Simulation summary

- HgZn3S4 (P-4m2, No. 115): Stillinger-Weber (force field) unit cell volume 168.3 Å³, number of formula units Z 1